First-principles data

- KNaPH (P3m1): DFT-PBEsol unit-cell volume 89.38 Å³, number of atoms in the cell 4
- U2ScTiSi2 (P4/nmm): DFT (r2SCAN) cell volume (Z = 2) 222.2 Å³
- ZrTiS4 (P2/m): BEEF-vdW unit cell volume 137.2 Å³, number of formula units Z 1
- TiTe (P4/nmm): DFT (r2SCAN) conventional cell volume (Z = 2) 122.2 Å³
- Fe4Rh5In (P4/mmm): DFT (r2SCAN) cell volume 140.6 Å³, number of atoms in the cell 10
- PbZnO2 (Pmn21): r2SCAN+rVV10 unit cell volume 126.5 Å³, number of atoms in the cell 8
- CaMg2N2 (P-3m1): DFT-PBE volume of the conventional unit cell 66.94 Å³, number of formula units Z 1
- LiNbRhIn (F-43m): DFT (r2SCAN) volume of the conventional unit cell (16 atoms) 251.8 Å³
- RhSnTe (P21/c): hybrid DFT (HSE06) conventional cell volume 265.2 Å³, number of atoms in the cell 12
- NbAu5 (Cmmm): hybrid DFT (HSE06) unit cell volume (12 atoms) 211.0 Å³
- FeNi12As3 (P4/mmm): DFT (r2SCAN) unit cell volume (16 atoms) 178.7 Å³
- LuTc2 Laves phase: r2SCAN+rVV10 volume of the unit cell 209.4 Å³, number of formula units Z 4, volume per atom 17.45 Å³
- ordered Cd0.5Zn0.5Se0.5S0.5 (Pna21): DFT (r2SCAN) cell volume V (16 atoms) 382.4 Å³
- Al5NAs2Sb2 (R3m): hybrid DFT (HSE06) unit cell volume (hexagonal axes) 679.8 Å³, number of atoms in the cell 30, volume per atom 22.66 Å³
- Ni2AlSi3 (P-4m2): DFT (r2SCAN) cell volume V (Z = 1) 79.44 Å³, volume per atom 13.24 Å³
- Li5NiO4 (Aea2): r2SCAN+U volume of the conventional unit cell 374.8 Å³, number of formula units Z 4
- RbScSe2 (R3m): hybrid DFT (HSE06) cell volume V (hexagonal axes) 332.2 Å³, number of atoms in the cell 12
- high-temperature Ru2Ge3: r2SCAN+rVV10 unit cell volume (20 atoms) 302.6 Å³
- B2 LiAu: DFT-PBE conventional cell volume 30.57 Å³, number of atoms in the cell 2
- ScAuAg (P4/mmm): hybrid DFT (HSE06) cell volume V 111.1 Å³, number of atoms in the cell 6, volume per atom 18.51 Å³
- AgMo(PO4)F2 (P212121): r2SCAN+U conventional cell volume (36 atoms) 483.5 Å³, volume per atom 13.43 Å³
- tetragonal YOCl (P4/nmm): hybrid DFT (HSE06) cell volume 101.4 Å³, number of formula units Z 2, volume per atom 16.90 Å³
- TaTiCSi (R3m): DFT (LDA) volume of the unit cell (hexagonal axes, 12 atoms) 156.3 Å³
- CoOs5 (R32): DFT-PBEsol unit-cell volume (hexagonal axes, 18 atoms) 240.1 Å³
- CaPdF6 (Fm-3m): DFT (r2SCAN) cell volume (Z = 4) 571.1 Å³, volume per atom 17.85 Å³
- Ba2RhPdGa (P4/nmm): DFT-PBEsol unit cell volume (10 atoms) 285.3 Å³, volume per atom 28.53 Å³
- Ta2CSb2 (R-3m): rVV10 cell volume (hexagonal axes) 303.8 Å³, number of atoms in the cell 15
- RuIn3 (P42/mnm): hybrid DFT (HSE06) unit cell volume (Z = 4) 356.6 Å³
- ZnGa3ON3 (P1): DFT (r2SCAN) conventional cell volume (32 atoms) 368.0 Å³
- ordered In0.75Ga0.25Bi (P-4m2): vdW-DF2 unit cell volume (8 atoms) 340.2 Å³
- NbPdSi (Pnma): PET-MAD-S 1.6 (machine-learned potential) unit cell volume 180.9 Å³, number of formula units Z 4
- RbAu (Pm-3m): DFT (r2SCAN) unit cell volume 68.88 Å³, number of formula units Z 1